{"compound": "RhSnU", "space_group": "P-62m", "method": "PET-OMat-S (machine-learned potential)", "cell volume V [Å³]": 190.8, "number of formula units Z": 3}
{"compound": "Al3Ge2", "space_group": "P4/mbm", "method": "GGA-PBE", "remark": "doubtful: it relaxed to a cell whose proportions differ from the given one's by over 8%", "unit cell volume (Z = 2) [Å³]": 183.5, "volume per atom [Å³]": 18.35}